Sn₂BiNbO₆ (R3), two-dimensional structure, 2 ML
functional: r²SCAN+rVV10
cleavage energy Ecl: 0.3 J/m²

antifluorite lithium sulfide (Fm3̄m)
functional: HSE06@PBE
calculated bandgap energy: 4.3 eV

potassium nitrate (R3m)
functional: r²SCAN
εs: 4
lab value: KNO3 (niter, Pnma): static permittivity 5

tetragonal hafnium oxide, (100) surface plane, 7.2 Å thick film
functional: PET-OMat-S (machine-learned potential)
surface energy: 1.0 J/m²

Cu₃NbPdTe₄ (P4̄3m), temperature: 300, bands: hse06, carriers: electrons, doping: 19
functional: strained cells' levels (r²SCAN, without spin-orbit coupling)
electron DP constant: 2.2 eV

KNaZn2P2 (P-3m1)
functional: the study of doping limits (r²SCAN+rVV10, against HSE06's band edges)
lowest Fermi level attainable by p-type doping, referenced to the VBM: -0.76 eV
E_CBM − E_pin for n-type doping: -0.13 eV

Mo₂RuB₂ (Immm)
functional: r²SCAN
cell volume per atom: 11 Å³/atom

Na₂HF (P4/mmm)
functional: PBEsol
Hill-averaged shear modulus GH: 25.49 GPa
Young's modulus (Voigt–Reuss–Hill average): 61.78 GPa
maximum zone-centre phonon frequency ω_max of the modelled cell: 839.1 cm^-1
enthalpy of mixing ΔH_mix from the Fm3̄m end members NaF and NaH: 8.508 meV per atom
Poisson's ratio (Hill): 0.212
longitudinal sound speed in the polycrystalline material: 5.737 km/s

NaLiI₆O₁₆ (P4̄)
functional: PBE
lattice parameter a: 8.091 Å
cell parameter along the c axis: 6.029 Å
crystal density: 4.406 g/cc
average nearest-neighbor distance: 1.893 Å
distance from sodium to the closest atom in its first coordination shell: 2.379 Å
first-shell Na bond distance (max.): 2.379 Å

La₂PtAs₂ (P6₃/mmc)
functional: r²SCAN
rigidity modulus: 41 GPa
Young's modulus E: 107 GPa

NaMgAs (P4/nmm), +1% biaxial strain in the (001) plane
functional: HSE06@PBE
calculated direct gap Eg,dir: 1.709 eV

Nb₅B₂P (I4/mcm)
functional: r²SCAN
cell volume per atom: 14 Å³/atom

cubic SrF2 (Fm-3m)
functional: r²SCAN
crystal density: 4.30 g/cc
energy above the convex hull of competing phases: -1489 meV per atom
energy of cohesion: 5.42 eV/atom
lab value: density 4.24 g/cm³ (fluorite), cohesive energy 367.1 kcal/mol

CaLu2Se4 (P2/m)
functional: r²SCAN+rVV10, averaged at 300 K
⟨mh*⟩: 0.71 m_e

Rb3Au3Sb2 (R-3m)
functional: r²SCAN+rVV10 with independent particles and r²SCAN+rVV10's gap
independent-particle electronic dielectric constant: 9.46
variation of the optical absorption onset with polarisation: 0.36 eV

TaTiC₂ (P4/mmm)
functional: PBEsol
Hill-averaged shear modulus GH: 214.7 GPa
Young's modulus (Voigt–Reuss–Hill average): 522.8 GPa
maximum zone-centre phonon frequency ω_max of the modelled cell: 647.6 cm^-1
enthalpy of mixing ΔH_mix from the Fm3̄m end members TaC and TiC: -66.28 meV per atom
Poisson's ratio (Hill): 0.217
longitudinal sound speed in the polycrystalline material: 7.707 km/s